DFT results

monoclinic CuLaPdSn2 (space group P21/m, #11) was studied in DFT (r2SCAN), where its permittivity at 633 nm (ε1) equals -2.5 and its permittivity at 633 nm (ε2) equals 15.
Y4GaTe2S (space group P2/m) was studied in r2SCAN+rVV10, where its unscreened plasma energy of free electrons equals 3.22 eV, its least unscreened plasma energy over polarisations equals 2.65 eV, its lowest plasmon equals 15.99 eV, its sunlight absorbed by an opaque piece equals 60 %, its daylight through a 10 nm film equals 50 % and its width of hyperbolic range equals 0.00 eV.
Within DFT (r2SCAN), orthorhombic IrTi (space group Cmmm, #65) is found to have an elastic constant (C44) of 89.0 GPa, an elastic constant (C55) of 43.2 GPa and an elastic constant (C66) of 74.3 GPa.
trigonal F9K3Mg2V (space group P-3m1, #164) was studied in r2SCAN+U, where its other spins edge below the valence band top equals 4.88 eV and its other spins edge above the conduction band bottom equals 0.18 eV.
orthorhombic Ca3In7Ni2 (space group Cmmm, #65) was studied in DFT (r2SCAN), where its plasma frequency equals 3.89 eV, its rms Fermi velocity equals 5.64 ×10⁵ m/s, its resistivity times mean free path equals 19.8 ×10⁻¹⁶ Ω m², its lowest plasma frequency equals 3.06 eV, its highest plasma frequency equals 4.25 eV and its resistivity times mean free path along best axis equals 16.5 ×10⁻¹⁶ Ω m².
Within DFT (r2SCAN), tetragonal Ta2WZn (space group P4/mmm, #123) is found to have a mean Bader charge (Ta) of 0.73 e, a mean Bader charge (W) of -0.78 e and a mean Bader charge (Zn) of -0.68 e.
Within hybrid DFT (HSE06), a silicon self-interstitial in CaO3Si-walstromite is found to have a zero phonon line (hole capture at charge -1) of 4.84 eV, a relaxation energy (hole capture at charge -1) of 2.18 eV, an emission peak if radiative (hole capture at charge -1) of 2.66 eV and an emission width at 300 K (hole capture at charge -1) of 0.88 eV.
Within DFT (r2SCAN), tetragonal Ag2PtY (space group I4/mmm, #139) is found to have an absorption of a small sphere in water (400 to 700 nm) of 13 μm²/μm³ and an absorption of a small sphere in water (700 to 1350 nm) of 7.9 μm²/μm³.
HfPd14Zn (space group P4/mmm) was studied in DFT (r2SCAN), where its unscreened plasma energy of free electrons equals 4.31 eV, its least unscreened plasma energy over polarisations equals 3.89 eV, its plasmonic quality −ε1/ε2 at 633 nm equals 0.50, its sunlight absorbed by an opaque piece equals 33 %, its daylight through a 10 nm film equals 23 % and its width of hyperbolic range equals 0.00 eV.
Within DFT (LDA), Ba2CuTeO6 (space group C2/m) (remark: in its own antiferromagnetic order) is found to have a net moment of 0.0 μB per atom.
Within DFT (r2SCAN), monoclinic Na3PuS6U2 (space group C2/m, #12) is found to have an energy of formation of -1.8 eV per atom.
Within DFT (r2SCAN), rhombohedral Ca2Pd7Pt2Sr (space group R-3m, #166) is found to have a field gradient Vzz (Sr) of 8.98 ×10²¹ V/m², a field gradient's asymmetry (Sr) of 0.00, a quadrupole coupling size (Sr) of 66.2 MHz, a highest NQR line (Sr) of 11.0 MHz, a field gradient Vzz (Ca) of 0.56 ×10²¹ V/m² and a field gradient's asymmetry (Ca) of 0.00.
A neutral interstitial copper atom in B1 AgBr (32-atom simulation cell, Br-rich chemical potentials) was studied in optB88-vdW (remark: doubtful: it includes the strain energy of another functional's geometry), where its defect formation energy equals 1.6 eV.
Nb2W3Mo2 (space group C2/m) was studied in DFT (r2SCAN), where its energy of formation equals -0.1 eV per atom.
Sc4NiZn3 (space group P4/mmm) was studied in DFT (r2SCAN), where its states at the Fermi level per eV per atom of its element (Sc 3d) equals 0.97, its states at the Fermi level per eV per atom of its element (Ni 3d) equals 0.42 and its states at the Fermi level per eV per atom of its element (Zn 3d) equals 0.020.
Within HSE06 + SOC, conduction electrons in trigonal O9P3Sn (space group P312, #149) is found to have a Seebeck coefficient at 600 K (doping 1e+18 per cm³) of -608 μV/K, a Seebeck coefficient at 600 K (doping 1e+19 per cm³) of -410 μV/K, a Seebeck coefficient at 600 K (doping 1e+20 per cm³) of -217 μV/K and a Seebeck coefficient at 600 K (doping 1e+21 per cm³) of -41 μV/K.